DFT results

| compound | symmetry | theory | result |
|---|---|---|---|
| ZrTiFe2 | P4/mmm | DFT-r2SCAN | conventional cell volume 60.72 Å³; number of atoms in the cell 4 |
| BaAgBiS3 (barium silver bismuth sulfide) | P2_1/m | DFT-PBEsol | unit-cell volume 304.6 Å³; number of formula units Z 2 |
| Pd(IO3)2 | Pbca | rVV10 | volume of the conventional unit cell 536.8 Å³; number of atoms in the cell 36 |
| Mg2Cd4S3Se3 | P3m1 | SevenNet-0 (machine-learned potential) | unit cell volume 324.8 Å³; number of atoms in the cell 12 |
| TiCo2Al2 | I4/mmm | EAM (force field) | unit cell volume 144.4 Å³; number of atoms in the cell 10 |
| CaPtSi (calcium platinum silicide) | P2_13 | DFT-r2SCAN | unit cell volume (12 atoms) 255.4 Å³ |
| HfMo3Fe8 | P3m1 | DFT-r2SCAN | volume of the conventional unit cell 161.3 Å³; number of atoms in the cell 12; volume per atom 13.44 Å³ |
| KNa2B3O6 | P2_1/c | DFT-r2SCAN | cell volume (Z = 4) 580.3 Å³ |